compound	space group	theory	conventional cell volume (8 atoms) [Å³]
Mn3ZnTe4	P-3m1, trigonal	DFT (PBE)	184.7